Computed values

r²SCAN run on La2Pt4InGe3 (No. 115) finished: σ_abs/V for a small spherical nanoparticle in water at λ = 400–700 nm = 22 μm²/μm³, σ_abs/V for a small spherical nanoparticle in water at λ = 700–1350 nm = 7.3 μm²/μm³
PBEsol run on Al4As3Sb (R3m) (remark: doubtful) finished: total (electronic + ionic) dielectric constant = 12.2
PBEsol run on ZrAu2 (No. 139), (110) surface plane, thickness t = 5.0 Å finished: surface energy σ = 1.29 J/m2
HSE06 run on La2WTe6O18 (No. 158) finished: calculated electronic band gap of a single layer = 3.83 eV
r²SCAN run on Rh3Zn (No. 65) finished: colour parameter L* = 89, CIELAB red-green coordinate a* = 0.00, b* = 6, metric chroma C*ab = 6
r²SCAN run on TlBiCd2O6 (No. 14) finished: number of electrons in occupied 6s states per Tl atom = 0.8, centroid of the occupied Tl 6s PDOS (E_VBM = 0) = -5.28 eV, number of electrons in occupied 6p states per Tl atom = 0.8, centroid of the occupied Tl 6p PDOS (E_VBM = 0) = -2.96 eV, number of electrons in occupied 6s states per Bi atom = 1.0, centroid of the occupied Bi 6s PDOS (E_VBM = 0) = -8.64 eV
r²SCAN run on La3Pd7Sb4 (C2/m) finished: modulus of rigidity (G) = 34.4 GPa, elastic modulus = 93.1 GPa, Poisson's ratio = 0.35, calculated density = 9.11 g/cm3, K = 105 GPa, universal anisotropy index A^U = 0.35
r²SCAN run on antiperovskite Sc3InN finished: calculated bandgap = 0.00 eV
r²SCAN run on aluminium tantalate (No. 30) (remark: signs depend on the cell's orientation) finished: electronic contribution to the electro-optic coefficient r33 = 0.57 pm/V, electronic contribution to the electro-optic coefficient r51 = 0.08 pm/V, electronic contribution to the electro-optic coefficient r13 = 0.08 pm/V, electronic contribution to the electro-optic coefficient r42 = -0.34 pm/V, electronic contribution to the electro-optic coefficient r23 = -0.32 pm/V
r2SCAN+rVV10 run on SnSbAs (Imm2) finished: resistivity–mean free path product along the worst axis = 93.8 ×10⁻¹⁶ Ω m²
r²SCAN run on Zn5Al2S8 (I-4m2) finished: energy spacing of the two uppermost valence bands = 0.00 eV
r²SCAN run on TaW4Mo5 (No. 123), (110) surface plane, thickness t = 8.9 Å finished: workfunction = 4.72 eV